| Compound | Symmetry | Theory | Result |
|---|---|---|---|
| Ba1 Ca1 Cu8 Sb4 | #12 | PBEsol | conventional cell volume 542.2 Å³; number of formula units Z 2 |
| Ti3Ru8Al | R3m | PBEsol | volume of the unit cell (hexagonal axes) 534.0 Å³; number of formula units Z 3; volume per atom 14.83 Å³ |
| CaCoO3 | Fdd2 | r²SCAN | cell volume 935.2 Å³; number of formula units Z 16; volume per atom 11.69 Å³ |
| Co3 Ru3 Ta2 | #47 | LAK | unit cell volume (Z = 1) 109.9 Å³ |